Computed values

Q: What does DFT (r2SCAN) give for ScHfSb (I4/mmm, #139)?
A: The average partial charge on scandium by Bader partitioning is 1.44 e, the average partial charge on hafnium by Bader partitioning is 0.50 e and the average partial charge on antimony by Bader partitioning is -1.94 e.